Computed values

orthorhombic PbB2S4 [Cccm, No. 66] | r2SCAN meta-GGA | calculated band-gap energy: 2.33 eV
monoclinic SnAuP [C2, No. 5] | r2SCAN meta-GGA | calculated band-gap energy: 0.00 eV